Crystal; Symmetry; System; Theory; Static permittivity
HfZnN2; No. 122; -; DFT-PBEsol; 11.9
Sr2As6O11; No. 1; -; DFT-r2SCAN; 11.1
Ca2MnNb2O8; C2/c; -; r²SCAN+U and HSE06; 18.3
Ga2Al2SrBaO8; No. 147; +1% biaxial strain in the (0001) plane; DFT-r2SCAN; 16.1
MgMoN2; P63/mmc; +3% biaxial strain in the (10-10) plane; DFT-r2SCAN; 16.6
SnCoCu2S4; No. 121; -; r²SCAN and PBEsol+U; 14.6
HfLa2MgO6; No. 148; -; r²SCAN+D3(BJ); 71.1
Y2GeMoO8; No. 82; -; DFT-PBEsol; 17.3
GaAsS4; I-4; at 1.5 GPa; DFT-PBEsol; 11.0
CaZnOS; P63mc; -; DFT-r2SCAN; 10.3
AlGaBaO4; No. 5; -; DFT-r2SCAN; 11.3
perovskite PuCrO3; -; -; r²SCAN+U and HSE06; 21.4
NaKCs2OI2; No. 71; +2.4% biaxial strain in the (001) plane; DFT-PBEsol; 11.6
TiCu4Te4; No. 121; -; DFT-r2SCAN; 12.7
SnCd2SiP4; No. 82; +1.2% biaxial strain in the (110) plane; DFT-r2SCAN; 13.2
BeY2O4; No. 62; -; DFT-r2SCAN; 13.0